Formula	Symmetry	Method	Result
La3Th3Si4	Amm2	r²SCAN	unit-cell volume (Z = 2) 536.6 Å³
MgSi16As20	C2/m	r2SCAN+rVV10	unit-cell volume 1668 Å³; number of formula units Z 2
RbCuFeS$_{2}$	I$\bar{4}$m2	r2SCAN+rVV10	unit-cell volume (10 atoms) 203.5 Å³; volume per atom 20.35 Å³
calcium magnesium orthosilicate olivine	-	revPBE	unit-cell volume (28 atoms) 360.1 Å³
Er2V3Cu9P7	Pm	GGA-PBE	unit-cell volume 288.5 Å³; number of atoms in the cell 21; volume per atom 13.74 Å³
rock-salt SnSb	Fm-3m	GGA-PBEsol	unit-cell volume 225.5 Å³; number of formula units Z 4
MnB$_{2}$O$_{4}$	Ama2	r2SCAN+U	unit-cell volume 235.2 Å³; number of formula units Z 4
Ba2ZnB2O6	R-3m	WC	unit-cell volume (hexagonal axes) 405.9 Å³; number of formula units Z 3
ZnGeAl	P4mm	PET-MAD-S 1.6 (machine-learned potential)	unit-cell volume 52.39 Å³; number of formula units Z 1; volume per atom 17.46 Å³
TiMoSi	P-62m	GGA-PBEsol	unit-cell volume (9 atoms) 132.6 Å³
lanthanum iron oxide	Imma	GGA-PBEsol	unit-cell volume 223.0 Å³; number of formula units Z 4
dicopper sulfide	Pn$\bar{3}$m	GGA-PBE	unit-cell volume 122.0 Å³; number of formula units Z 2; volume per atom 20.33 Å³
GdTeCl	P4/nmm	GGA-PBEsol	unit-cell volume 149.5 Å³; number of atoms in the cell 6
FeAlGa	Fdd2	B3PW91	unit-cell volume (24 atoms) 301.4 Å³
Mo$_{2}$CrTaN$_{4}$	P$\bar{3}$m1	HSE12s	unit-cell volume 77.12 Å³; number of formula units Z 1
VNbO4	Pmma	GGA-PBE	unit-cell volume (Z = 2) 215.0 Å³; volume per atom 17.92 Å³